Computed values

| Formula | Symmetry | Theory | Result |
|---|---|---|---|
| TmNiGe₃ | Cmmm | DFT (r2SCAN) | interband imaginary permittivity ε″ at 0.5 eV 31; interband imaginary permittivity ε″ at 0.75 eV 27; interband imaginary permittivity ε″ at 1 eV 22; interband imaginary permittivity ε″ at 1.25 eV 26; interband imaginary permittivity ε″ at 1.5 eV 25; interband imaginary permittivity ε″ at 2 eV 21 |
| MoPd₂Au | P4/mmm | DFT (r2SCAN) | interband imaginary permittivity ε″ at 0.5 eV 80; interband imaginary permittivity ε″ at 0.75 eV 48; interband imaginary permittivity ε″ at 1 eV 39; interband imaginary permittivity ε″ at 1.25 eV 32; interband imaginary permittivity ε″ at 1.5 eV 29; interband imaginary permittivity ε″ at 2 eV 21 |
| La4Ag3Au | Pm | DFT (r2SCAN) | interband imaginary permittivity ε″ at 0.5 eV 76; interband imaginary permittivity ε″ at 0.75 eV 57; interband imaginary permittivity ε″ at 1 eV 42; interband imaginary permittivity ε″ at 1.25 eV 34; interband imaginary permittivity ε″ at 1.5 eV 23; interband imaginary permittivity ε″ at 2 eV 12 |
| LaPdBN | P4/nmm | DFT (r2SCAN) | interband imaginary permittivity ε″ at 0.5 eV 30; interband imaginary permittivity ε″ at 0.75 eV 17; interband imaginary permittivity ε″ at 1 eV 14; interband imaginary permittivity ε″ at 1.25 eV 13; interband imaginary permittivity ε″ at 1.5 eV 7.1; interband imaginary permittivity ε″ at 2 eV 4.5 |
| Ru₃GaAl₂ | Cmmm | DFT (r2SCAN) | interband imaginary permittivity ε″ at 0.5 eV 35; interband imaginary permittivity ε″ at 0.75 eV 11; interband imaginary permittivity ε″ at 1 eV 5.7; interband imaginary permittivity ε″ at 1.25 eV 3.1; interband imaginary permittivity ε″ at 1.5 eV 1.8; interband imaginary permittivity ε″ at 2 eV 2.6 |
| Zr2NiZn | P4/mmm | DFT (r2SCAN) | interband imaginary permittivity ε″ at 3 eV 14; interband imaginary permittivity ε″ at 5 eV 8.7 |
| Ba₂CaSn₆ | P3̄m1 | DFT (r2SCAN) | interband imaginary permittivity ε″ at 3 eV 16; interband imaginary permittivity ε″ at 5 eV 4.5 |
| TiNbSi2As2 | P4mm | DFT (r2SCAN) | interband imaginary permittivity ε″ at 0.5 eV 18; interband imaginary permittivity ε″ at 0.75 eV 17; interband imaginary permittivity ε″ at 1 eV 19; interband imaginary permittivity ε″ at 1.25 eV 16; interband imaginary permittivity ε″ at 1.5 eV 13; interband imaginary permittivity ε″ at 2 eV 19 |
| Fe₂Al | C2/m | DFT (r2SCAN) | interband imaginary permittivity ε″ at 0.5 eV 72; interband imaginary permittivity ε″ at 0.75 eV 42; interband imaginary permittivity ε″ at 1 eV 30; interband imaginary permittivity ε″ at 1.25 eV 23; interband imaginary permittivity ε″ at 1.5 eV 18; interband imaginary permittivity ε″ at 2 eV 15 |
| HfTi2AuN | P4/mmm | DFT (r2SCAN) | interband imaginary permittivity ε″ at 3 eV 12; interband imaginary permittivity ε″ at 5 eV 8.5 |
| YTiAs | P4/nmm | DFT (r2SCAN) | interband imaginary permittivity ε″ at 3 eV 11; interband imaginary permittivity ε″ at 5 eV 8.1 |
| Sc₅RuGa₄ | P4/mmm | DFT (r2SCAN) | interband imaginary permittivity ε″ at 0.5 eV 14; interband imaginary permittivity ε″ at 0.75 eV 17; interband imaginary permittivity ε″ at 1 eV 22; interband imaginary permittivity ε″ at 1.25 eV 34; interband imaginary permittivity ε″ at 1.5 eV 34; interband imaginary permittivity ε″ at 2 eV 27 |
| NiAu2Zn4 | I4/mmm | DFT (r2SCAN) | interband imaginary permittivity ε″ at 0.5 eV 77; interband imaginary permittivity ε″ at 0.75 eV 29; interband imaginary permittivity ε″ at 1 eV 15; interband imaginary permittivity ε″ at 1.25 eV 12; interband imaginary permittivity ε″ at 1.5 eV 9.7; interband imaginary permittivity ε″ at 2 eV 8.6 |
| DyNi₄P₂ | P4₂/mnm | DFT (r2SCAN) | interband imaginary permittivity ε″ at 3 eV 9.8; interband imaginary permittivity ε″ at 5 eV 8.0 |
| Sr₃Cu₂In₃ | C2/m | DFT (r2SCAN) | interband imaginary permittivity ε″ at 0.5 eV 74; interband imaginary permittivity ε″ at 0.75 eV 40; interband imaginary permittivity ε″ at 1 eV 26; interband imaginary permittivity ε″ at 1.25 eV 24; interband imaginary permittivity ε″ at 1.5 eV 17; interband imaginary permittivity ε″ at 2 eV 12 |
| ordered YAs₀.₈P₀.₂ | I4/m | DFT (r2SCAN) | interband imaginary permittivity ε″ at 0.5 eV 0.70; interband imaginary permittivity ε″ at 0.75 eV 0.36; interband imaginary permittivity ε″ at 1 eV 5.6; interband imaginary permittivity ε″ at 1.25 eV 10; interband imaginary permittivity ε″ at 1.5 eV 12; interband imaginary permittivity ε″ at 2 eV 10 |